r2SCAN run on trigonal CaBi2O6 (P-31m, trigonal), -0.5% (0001) biaxial strain finished: energy relative to the unstrained cell = 0.557 meV/atom, mean in-plane stress, positive in tension = -1.215 GPa
r2SCAN run on rhombohedral AlRhO3 (R-3, rhombohedral) finished: density = 6.14 g/cm³, energy above competing phases = 103 meV/atom, cohesive energy = 5.53 eV/atom
r²SCAN+rVV10 run on tetragonal MnPo (P4/nmm, tetragonal) finished: largest atomic moment = 4.27 μB, magnetisation = 0.00 T, lead of parallel spins over the best other order = -309 meV per magnetic atom
r²SCAN+rVV10 run on orthorhombic InOBr (Pmmn, orthorhombic) finished: bulk over shear modulus = 1.66, longitudinal sound speed = 3.50 km/s, transverse sound speed = 2.02 km/s, mean sound speed = 2.25 km/s, Debye temperature = 242 K, minimum lattice thermal conductivity = 0.55 W/(m K)